{"formula": "theta-Al2Cu", "sg": "I4/mcm", "xc": "HSE06", "unit cell volume (12 atoms) [Å³]": 177.0}
{"formula": "face-centered cubic Ag", "xc": "BLYP", "unit cell volume (4 atoms) [Å³]": 77.36}